Calculated properties

| Crystal | Functional | Remark | Vibrational entropy (300 K) [k_B per atom] | Energy of zero-point motion [meV/atom] |
|---|---|---|---|---|
| Se₀.₅₇S₀.₂₇Ge₀.₁₆ glass | r2SCAN+rVV10 | a learned potential made the glass | 4.67 | 31.9 |
| Te₀.₇₁Si₀.₁₄As₀.₀₉S₀.₀₆ glass | r2SCAN+rVV10 | a learned potential made the glass | 5.44 | 25.3 |
| Zn₀.₆₃In₀.₂₄Ga₀.₁₃Ox glass | r2SCAN+rVV10 | a learned potential made the glass | 2.77 | 59.6 |
| glassy W₀.₅₅Ir₀.₄Au₀.₀₅ | r²SCAN | a learned potential made the glass | 4.71 | 24.5 |
| silicon-carbon-hydrogen glass (44 at.% Si, 21 at.% C and 35 at.% H, density 1.864 g/cm³) | r2SCAN+rVV10 | a learned potential made the glass; the alloy has partly unmixed | 1.48 | 139 |
| C₀.₅₃Si₀.₂₆N₀.₁₄O₀.₀₇ glass (density 2.955 g/cm³) | r2SCAN+rVV10 | a learned potential made the glass | 1.015 | 131 |
| Se₀.₆₅Te₀.₂₈As₀.₀₇ glass | r2SCAN+rVV10 | a learned potential made the glass | 5.57 | 21.7 |
| Sb₀.₄Se₀.₃As₀.₂₁Si₀.₀₉ glass | r2SCAN+rVV10 | a learned potential made the glass | 5.00 | 26.7 |
| Se₀.₇₃Ge₀.₂₇ glass | r2SCAN+rVV10 | a learned potential made the glass | 4.83 | 28.5 |
| amorphous Fe68B23Nb9 | r²SCAN | a learned potential made the glass | 2.95 | 50.6 |
| Te-Si-S glass (25 at.% Si and 25 at.% S, balance Te) | r2SCAN+rVV10 | a learned potential made the glass | 4.58 | 36.3 |
| In₀.₇Zn₀.₂Sn₀.₁Ox glass | r2SCAN+rVV10 | a learned potential made the glass | 2.69 | 60.2 |